DFT results

Crystal & Space group & Theory & Result \\
\hline
K6MnF8 & Fm-3m & r2SCAN+U & VB1–VB2 splitting in the spin channel of the VBM 0.00 eV; energy separation between the spin-up and spin-down valence-band maxima 2.92 eV \\
Ba3OsN3 & P63/m & r²SCAN & VB1–VB2 splitting in the spin channel of the VBM 0.00 eV \\